Simulation summary

Cs$_4$Ge(P$_2$Se$_6$)$_2$ in #29, at the r2SCAN+rVV10 geometry by PBE0 (remark: it relaxed far from the starting structure) -> calculated band gap E$_g$ 2.82 eV [observed: Cs4Ge(P2Se6)2 (orthorhombic): band gap = 2.0 eV]
LaSbS$_2$Br$_2$ in #14 by B3LYP (remark: it relaxed far from the starting structure) -> calculated band gap E$_g$ 3.62 eV